DFT results

When Li2CaThS4 (lithium calcium thorium sulfide) in P2/m is calculated with r²SCAN, the unit-cell volume (8 atoms) is 174.1 Å³.

We ran r²SCAN on WNiB in Pnma and found that its volume of the unit cell is 122.6 Å³, its number of atoms in the cell is 12 and its volume per atom is 10.22 Å³.

When the Ca-Zn-Ga compound CaZnGa in P63/mmc is calculated with optB88-vdW, the volume of the conventional unit cell is 128.0 Å³, the number of atoms in the cell is 6 and the volume per atom is 21.33 Å³.

When SrNi5Co2O14 (strontium nickel cobalt oxide) in P-1 is calculated with r²SCAN+U, the cell volume is 276.8 Å³ and the number of formula units Z is 1.

When Rh(SH)S in R3m is calculated with r²SCAN+rVV10, the volume of the conventional unit cell (hexagonal axes) is 193.1 Å³ and the number of formula units Z is 3.

We ran LDA on the Fe-Ni compound Fe7Ni in I4/mmm and found that its unit-cell volume (Z = 2) is 167.0 Å³ and its volume per atom is 10.44 Å³.

When Pd in Fm-3m is calculated with EAM (force field), the cell volume V (4 atoms) is 58.86 Å³.

When AuLi in P63/mmc is calculated with PBE+D3(BJ), the unit cell volume (4 atoms) is 69.33 Å³.

We ran PBE+U on LiTmMnO4 (lithium thulium manganese oxide) in P4/nmm and found that its unit-cell volume (14 atoms) is 159.6 Å³.

We ran HSE06+D3 on C6H8N2O4S in P21/m and found that its unit-cell volume (42 atoms) is 433.9 Å³.

When Sr8NbRuO12 (strontium niobium ruthenium oxide) in R-3 is calculated with r²SCAN, the unit cell volume (hexagonal axes) is 999.0 Å³ and the number of formula units Z is 3.

We ran Tersoff (force field) on BeO (beryllium oxide) in I4/m and found that its unit-cell volume is 148.3 Å³ and its number of formula units Z is 8.